DFT results

Ba4CuAu2 (space group C2/m, #12) by DFT-HSE06 -> volume of the conventional unit cell (Z = 2) 575.4 Å³
Fe4PtNi5 (space group P2/m) by SevenNet-0 (machine-learned potential) -> volume of the conventional unit cell (10 atoms) 117.1 Å³
SrAu5In (space group I-4m2, #119) by DFT-r2SCAN -> volume of the conventional unit cell 290.6 Å³, number of atoms in the cell 14
Sr2WTiO6 (space group C2/m, #12) by r²SCAN+rVV10 -> volume of the conventional unit cell (Z = 2) 243.9 Å³
Ta2FeCoPd4 (space group Cmmm, #65) by EAM (force field) (remark: doubtful: it relaxed to a cell whose proportions differ from the given one's by over 8%) -> volume of the conventional unit cell (Z = 2) 234.5 Å³
In2B3N5 (space group I-4m2, #119) by LAK -> volume of the conventional unit cell 186.2 Å³, number of atoms in the cell 20
WMoC (space group Pna2_1, #33) by DFT-PBE -> volume of the conventional unit cell (12 atoms) 150.6 Å³
L21 ZrPd2Sn by MACE-MPA-0 (machine-learned potential) -> volume of the conventional unit cell 291.7 Å³, number of atoms in the cell 16
Mn3TeCl4 (space group P3m1) by r²SCAN+U+rVV10 -> volume of the conventional unit cell (8 atoms) 188.9 Å³
Pb2TiNbO6 (space group P4/mmm, #123) by SevenNet-0 (machine-learned potential) -> volume of the conventional unit cell 132.4 Å³, number of atoms in the cell 10
AgCu7 (space group P-6m2) by EAM (force field) -> volume of the conventional unit cell 110.2 Å³, number of atoms in the cell 8, volume per atom 13.78 Å³
Ag2VO2(PO4) (space group C2/m, #12) by DFT-PBE -> volume of the conventional unit cell (Z = 4) 520.8 Å³, volume per atom 13.02 Å³
La2RuC (space group R-3m, #166) by DFT-r2SCAN -> volume of the conventional unit cell (hexagonal axes, Z = 3) 261.0 Å³, volume per atom 21.75 Å³
CsRbO (space group R3m) by DFT (LDA) (remark: doubtful: it relaxed to a cell whose proportions differ from the given one's by over 8%) -> volume of the conventional unit cell (hexagonal axes, 9 atoms) 250.3 Å³, volume per atom 27.82 Å³
Ag4AlTe2I3 (space group I-4m2, #119) by r²SCAN+rVV10 -> volume of the conventional unit cell 653.6 Å³, number of atoms in the cell 20
Rb2Ge2Se5 (space group C2/c, #15) by r²SCAN+rVV10 -> volume of the conventional unit cell 2311 Å³, number of formula units Z 8
Ti2MnAg (space group P4/mmm, #123) by DFT-r2SCAN -> volume of the conventional unit cell 60.56 Å³, number of atoms in the cell 4
GaTaO4 (space group Pnc2, #30) by DFT-PBEsol -> volume of the conventional unit cell (Z = 2) 127.6 Å³
CaSbO3 (space group R3, #146) by DFT-r2SCAN -> volume of the conventional unit cell (hexagonal axes) 431.4 Å³, number of formula units Z 6, volume per atom 14.38 Å³
In2Al3As5 (space group I-4m2) by DFT-r2SCAN -> volume of the conventional unit cell 499.0 Å³, number of atoms in the cell 20
Na2Ag2CuCl6 (space group C2/m, #12) by DFT-r2SCAN -> volume of the conventional unit cell 489.9 Å³, number of formula units Z 2
Pb3Sn2SeTe4 (space group I4mm) by DFT-PBEsol -> volume of the conventional unit cell 630.4 Å³, number of atoms in the cell 20, volume per atom 31.52 Å³
Pd7AgAs2 (space group I4/mmm, #139) by DFT-r2SCAN -> volume of the conventional unit cell (Z = 2) 324.2 Å³
CsCuCdSe2 (space group Cccm) by r²SCAN+rVV10 -> volume of the conventional unit cell 531.4 Å³, number of atoms in the cell 20
BaSrAsCl (space group P4/mmm) by DFT-r2SCAN -> volume of the conventional unit cell (Z = 1) 132.1 Å³
CrMn6Al5 (space group Cmmm, #65) by DFT-r2SCAN -> volume of the conventional unit cell (Z = 2) 328.1 Å³
Mg5Cu2O7 (space group C2/m, #12) by SevenNet-0 (machine-learned potential) -> volume of the conventional unit cell 268.4 Å³, number of atoms in the cell 28
CoRu2Ni3GeSi5 (space group P4mm) by DFT-r2SCAN -> volume of the conventional unit cell (Z = 1) 145.8 Å³
SnSi7 (space group R3) by DFT-PBE -> volume of the conventional unit cell (hexagonal axes) 477.9 Å³, number of formula units Z 3, volume per atom 19.91 Å³
Ga(NH3)H3 (space group Pmn21) by HSE06+D3 -> volume of the conventional unit cell 173.8 Å³, number of atoms in the cell 16, volume per atom 10.86 Å³
SiGe3O8 (space group Immm, #71) by RPBE -> volume of the conventional unit cell 229.4 Å³, number of formula units Z 2
IrPt (space group I4_1/amd, #141) by DFT-r2SCAN -> volume of the conventional unit cell 118.2 Å³, number of atoms in the cell 8